UBaO₄ (Pbcm); r2SCAN shifted to the HSE06 gap; direct-transition absorption onset at α = 1 × 10⁴ cm⁻¹ 4.42 eV; computed onset–gap separation (E_onset − E_gap) 0.38 eV; direct-transition absorption onset at α = 10 × 10⁴ cm⁻¹ 4.71 eV; α at 589 nm (direct transitions only) 0.00 per μm; η_max of an ideal 0.5 μm thick solar cell (direct transitions only) 0.0 %
EuGa₂Se₄O₁₂ (P2/m); r2SCAN meta-GGA; computed minimum direct band gap 0.38 eV
BaMg₂As₂(0001) (P3̄m1) with a TiTc(111) (Pm3̄m) overlayer; r2SCAN+rVV10; shortest film–substrate distance 2.63 Å; interface dipole potential 1.41 eV
double perovskite InBa₂SbO₆; r2SCAN+rVV10; theoretical density 7.15 g/cm^3; energy above the lowest-energy combination of other phases -90 meV per atom; cohesive energy per atom 5.19 eV per atom; vs lab value: InBa2SbO6 (tetragonal): density = 7.33 g/cm³
CaScSn2 (Amm2); r2SCAN meta-GGA; real part of the dielectric function at 633 nm 9.1; imaginary dielectric function ε2(633 nm) 14
RbLiPbO3 (P21/m); r2SCAN meta-GGA; minimum Li–O interatomic distance 1.91 Å; minimum Pb–O interatomic distance 2.11 Å; minimum Rb–O interatomic distance 2.94 Å
Mn₂TeO₆ (Pbcm); r2SCAN+U; Mn 3d electron count per atom (filled states) 4.9; centroid of the occupied Mn 3d PDOS (E_VBM = 0) -4.13 eV; Te 5s electron count per atom (filled states) 0.7; centroid of the occupied Te 5s PDOS (E_VBM = 0) -11.08 eV; Te 5p electron count per atom (filled states) 1.2; centroid of the occupied Te 5p PDOS (E_VBM = 0) -6.96 eV
LiGaC₂O₆ (R3̄); r2SCAN meta-GGA; formation enthalpy -1.78 eV per atom
Ti₃Te₂ (I4/mmm); r2SCAN+rVV10; electronic density of states at the Fermi level N(EF) 0.68 per eV per atom
WRb₂O₄ (C2/m), (0 0 1) slab, top layer 2 O, then W, from the bulk band edges; r2SCAN meta-GGA; valence band maximum below the vacuum level 7.20 eV
TaAlMnO₆ (P4₂nm); HSE06 hybrid DFT; cell volume per atom 9.9 Å3/atom
In₂MnTe₃Se (Pmm2); r2SCAN+rVV10; magnetic moment per atom 0.00 μB/atom
Ga₂BNP₂ (Cm); DFT (PBEsol) (remark: doubtful: the gap is so narrow that the bands may be inverted); hole effective mass (harmonic mean over directions) 0.281 m_0
RhBa₂ (P4₂/mnm), (1 0 1) slab, film 7.7 angstroms in thickness; HSE06 hybrid DFT (remark: doubtful: it includes the strain energy of another functional's geometry); surface formation energy 0.39 J/m²
Sr3CuAg3 (C2/m); r2SCAN meta-GGA; (ρλ)_max (worst transport axis) 28.8 ×10⁻¹⁶ Ω m²
ZnRb₄Sb₂ (R3̄m); r2SCAN+rVV10; energy separation ΔE to the next valence band 0.00 eV